Crystal, Space group, Method, Bulk elastic modulus [GPa]
radium oxide, No. 194, r²SCAN, 67
Hf5Ge2B8, No. 187, PBEsol, 207
Sr2AuSb, No. 225, r²SCAN, 41
Ca3Sn, No. 221, r²SCAN, 32
La2AgCuO2Te2, No. 115, r²SCAN, 70
Sr2TiReO6, No. 225, r²SCAN, 193
YGe, No. 62, PBEsol, 88
tetragonal Pt3Al, No. 127, r²SCAN, 242
Nb3WB4, No. 6, r²SCAN, 294
HfFe6Al6, Immm, r²SCAN, 133
trigallium heptachloride, No. 33, r2SCAN+rVV10, 12
RuCo2Ni2, No. 12, PET-OMat-S (machine-learned potential), 170
NbZr3C2N2, No. 65, PET-OMAD-S (machine-learned potential), 238
Ba2Ag6In, No. 164, r²SCAN, 50
ScNi3H, No. 221, PBEsol, 176
Co3AgCu3, No. 44, PET-OMat-S (machine-learned potential), 145
silver antimony sulfide, No. 62, r²SCAN, 34
Ba3Sr5MnTi7O24, No. 8, r2SCAN+U, 145
L12 WCo3, -, r²SCAN, 294
ScZrMnNi3, R3m, r²SCAN, 142
Rh2PdZn3, No. 123, HSE06, 170
VNi, No. 123, HISS, 239
Sc2Ga2Al, No. 43, r²SCAN, 88
La4Ga2N, C2/m, r²SCAN, 53